Simulation summary

| Crystal | Functional | Remark | Result |
|---|---|---|---|
| non-crystalline Ga₀.₂₇Si₀.₁₉Sb₀.₀₈Te₀.₄₆ | r²SCAN with HSE06's shift | a learned potential made the glass; this method failed a lab check: Tauc gap, between like materials | calculated E_Tauc 0.996 eV |
| non-crystalline As₀.₀₉Sb₀.₅₅Te₀.₁₇Se₀.₁₉ | r²SCAN with HSE06's shift | a learned potential made the glass; this method failed a lab check: Tauc gap, between like materials | calculated E_Tauc 0.315 eV |
| non-crystalline hafnium yttrium oxynitride (Y/(Hf+Y) = 0.22, N/(N+O) = 0.47) | r²SCAN with HSE06's shift | a learned potential made the glass | calculated E_Tauc 3.33 eV; refractive index n at λ = 633 nm 2.392 |
| non-crystalline Ge₀.₄₆Se₀.₄S₀.₁₄ | r²SCAN with HSE06's shift | a learned potential made the glass; this method failed a lab check: Tauc gap, between like materials | calculated E_Tauc 1.037 eV |
| non-crystalline Ge₀.₂₈As₀.₂₆Sb₀.₁₅Se₀.₃₁ | r²SCAN with HSE06's shift | a learned potential made the glass; this method failed a lab check: Tauc gap, between like materials | calculated E_Tauc 0.707 eV |
| amorphous Hf39Al34Si27 oxide | r²SCAN with HSE06's shift | a learned potential made the glass | calculated E_Tauc 5.896 eV; refractive index n at λ = 633 nm 1.794 |
| non-crystalline Ta₀.₇₉La₀.₁₄Al₀.₀₇O₂.₂₉ | r²SCAN with HSE06's shift | a learned potential made the glass | calculated E_Tauc 4.789 eV; refractive index n at λ = 633 nm 2.039 |
| non-crystalline Ge₀.₁₆Te₀.₆₄S₀.₂ | r²SCAN with HSE06's shift | a learned potential made the glass; this method failed a lab check: Tauc gap, between like materials | calculated E_Tauc 0.414 eV |
| amorphous Ta39Zr31Hf30 oxide | r²SCAN with HSE06's shift | a learned potential made the glass | calculated E_Tauc 4.940 eV; refractive index n at λ = 633 nm 2.124 |
| non-crystalline Si₀.₅B₀.₃₁Ti₀.₁₉O₁.₈₅ | r²SCAN with HSE06's shift | a learned potential made the glass | calculated E_Tauc 5.065 eV; refractive index n at λ = 633 nm 1.594 |
| non-crystalline As₀.₁₉Te₀.₁₄Se₀.₆₇ | r²SCAN with HSE06's shift | a learned potential made the glass; this method failed a lab check: Tauc gap, between like materials | calculated E_Tauc 1.197 eV |
| non-crystalline silicon aluminum barium strontium oxynitride (Al/(Si+Al+Ba+Sr) = 0.23, Ba/(Si+Al+Ba+Sr) = 0.23, Sr/(Si+Al+Ba+Sr) = 0.12, N/(N+O) = 0.44) | r²SCAN with HSE06's shift | a learned potential made the glass | calculated E_Tauc 4.16 eV; refractive index n at λ = 633 nm 1.859 |
| amorphous Ge44Zr31Nb18Si7 oxide | r²SCAN with HSE06's shift | a learned potential made the glass | calculated E_Tauc 4.755 eV; refractive index n at λ = 633 nm 1.918 |
| non-crystalline Si₀.₇₂Ge₀.₂₁B₀.₀₇O₁.₉₆ | r²SCAN with HSE06's shift | a learned potential made the glass | calculated E_Tauc 6.430 eV; refractive index n at λ = 633 nm 1.487 |
| non-crystalline Si₀.₈₇Zr₀.₁₃O₂ | r²SCAN with HSE06's shift | a learned potential made the glass | calculated E_Tauc 6.395 eV; refractive index n at λ = 633 nm 1.527 |
| non-crystalline La₀.₉₅Hf₀.₀₅O₁.₅₂ | r²SCAN with HSE06's shift | a learned potential made the glass | calculated E_Tauc 4.843 eV; refractive index n at λ = 633 nm 2.100 |
| amorphous Si66B34 oxynitride with 59% N | r²SCAN with HSE06's shift | a learned potential made the glass | calculated E_Tauc 4.75 eV; refractive index n at λ = 633 nm 1.793 |
| non-crystalline In₀.₁₃Sb₀.₅₅Se₀.₃₂ | r²SCAN with HSE06's shift | a learned potential made the glass; this method failed a lab check: Tauc gap, between like materials | calculated E_Tauc 0.242 eV |